Simulation summary

We ran r2SCAN meta-GGA on CaGaO(BO3) in Ccc2 (remark: signs depend on the cell's orientation) and found that its electrons' part of the Pockels coefficient (r33) is 0.43 pm/V, its electrons' part of the Pockels coefficient (r23) is -0.23 pm/V, its electrons' part of the Pockels coefficient (r42) is -0.21 pm/V, its electrons' part of the Pockels coefficient (r13) is -0.33 pm/V and its electrons' part of the Pockels coefficient (r51) is -0.32 pm/V.
We ran r2SCAN meta-GGA on CsZn2(BO3)Cl2 in R32 (remark: signs depend on the cell's orientation) and found that its electrons' part of the Pockels coefficient (r11) is -0.41 pm/V and its electrons' part of the Pockels coefficient (r41) is 0.00 pm/V.
We ran r2SCAN meta-GGA on Al2Ag2Se3S in C2, No. 5 (remark: signs depend on the cell's orientation) and found that its electrons' part of the Pockels coefficient (r43) is -0.79 pm/V, its electrons' part of the Pockels coefficient (r12) is 0.74 pm/V, its electrons' part of the Pockels coefficient (r61) is 0.71 pm/V, its electrons' part of the Pockels coefficient (r32) is -0.81 pm/V, its electrons' part of the Pockels coefficient (r63) is -0.71 pm/V and its electrons' part of the Pockels coefficient (r52) is -0.71 pm/V.
When Zr6O11 in Pmm2 is calculated with r2SCAN meta-GGA (remark: signs depend on the cell's orientation), the electrons' part of the Pockels coefficient (r51) is 2.64 pm/V, the electrons' part of the Pockels coefficient (r42) is -2.42 pm/V, the electrons' part of the Pockels coefficient (r23) is -1.75 pm/V, the electrons' part of the Pockels coefficient (r13) is 1.99 pm/V and the electrons' part of the Pockels coefficient (r33) is 0.16 pm/V.
We ran r2SCAN meta-GGA on CdZnSeS in P3m1 (remark: signs depend on the cell's orientation) and found that its electrons' part of the Pockels coefficient (r33) is -3.71 pm/V, its electrons' part of the Pockels coefficient (r51) is -0.11 pm/V, its electrons' part of the Pockels coefficient (r22) is -0.35 pm/V and its electrons' part of the Pockels coefficient (r13) is -0.12 pm/V.
When defect chalcopyrite Al2HgTe4 is calculated with r²SCAN and r²SCAN+rVV10 (remark: signs depend on the cell's orientation), the electrons' part of the Pockels coefficient (r41) is -4.41 pm/V, the electrons' part of the Pockels coefficient (r63) is -4.21 pm/V, the electrons' part of the Pockels coefficient (r51) is 0.92 pm/V and the electrons' part of the Pockels coefficient (r13) is 0.88 pm/V.
When ZnInGaO4 in R3m is calculated with r2SCAN meta-GGA (remark: signs depend on the cell's orientation), the electrons' part of the Pockels coefficient (r33) is -0.15 pm/V, the electrons' part of the Pockels coefficient (r51) is 0.50 pm/V, the electrons' part of the Pockels coefficient (r13) is 0.50 pm/V and the electrons' part of the Pockels coefficient (r22) is 0.11 pm/V.
We ran r2SCAN meta-GGA on intermetallic TiRhSn in Cm, No. 8 (remark: signs depend on the cell's orientation) and found that its electrons' part of the Pockels coefficient (r33) is 2.44 pm/V, its electrons' part of the Pockels coefficient (r23) is 0.78 pm/V, its electrons' part of the Pockels coefficient (r51) is 0.11 pm/V, its electrons' part of the Pockels coefficient (r42) is 0.80 pm/V, its electrons' part of the Pockels coefficient (r31) is 0.16 pm/V and its electrons' part of the Pockels coefficient (r21) is 0.20 pm/V.
We ran r2SCAN meta-GGA on lanthanum(III) molybdate in P-421m, No. 113 (remark: signs depend on the cell's orientation) and found that its electrons' part of the Pockels coefficient (r63) is -0.79 pm/V and its electrons' part of the Pockels coefficient (r41) is -0.75 pm/V.
We ran r2SCAN meta-GGA on YBi(PO4)2 in I-4m2 (remark: signs depend on the cell's orientation) and found that its electrons' part of the Pockels coefficient (r13) is 0.09 pm/V and its electrons' part of the Pockels coefficient (r51) is 0.08 pm/V.
When the yttrium chromium oxide Y2CrO6 in I-42m, No. 121 is calculated with r2SCAN meta-GGA (remark: signs depend on the cell's orientation), the electrons' part of the Pockels coefficient (r63) is 0.03 pm/V and the electrons' part of the Pockels coefficient (r41) is 0.03 pm/V.
We ran r2SCAN meta-GGA on Mg2Ge2As3P in C2 (remark: signs depend on the cell's orientation) and found that its electrons' part of the Pockels coefficient (r61) is 3.75 pm/V, its electrons' part of the Pockels coefficient (r43) is -3.62 pm/V, its electrons' part of the Pockels coefficient (r32) is -3.46 pm/V, its electrons' part of the Pockels coefficient (r12) is 3.57 pm/V, its electrons' part of the Pockels coefficient (r41) is -3.05 pm/V and its electrons' part of the Pockels coefficient (r63) is -2.66 pm/V.